r²SCAN+U run on Tl3FeF6 (P2_1/c) finished: energy above the convex hull = 0.0 meV/atom, crystal density = 7.19 g/cm³, energy of formation including the spin-orbit interaction = -2.191 eV/atom
r2SCAN run on ZnMoF6 (P4/mmm), P4/mmm order with 33% unlike pairs finished: DOS within ~0.4 eV of E_F = 0.283 states/eV per atom, spin polarisation near the Fermi level = 80.17 %, largest local magnetic moment (spin contribution) = 1.847 μB, total-energy difference E − E(ordered Fm-3m) = 157.7 meV/atom